r2SCAN predicts that the (01-15) face of MnCo2Ga4 intermetallic (R-3m) (remark: on (01−15), next to Co) has a r2SCAN CH4(g) dissociative chemisorption barrier of 0.936 eV and an E_TS(CH4 dissociation, r²SCAN) of 0.94 eV.